## ZrRbFr2OF5 (I4mm)
r²SCAN results
volume: 21.8 Å³ per atom

## Ga2In2IrCa (Pmma), (101)-oriented surface, Ca termination above Ga
r²SCAN results
work function: 3.63 eV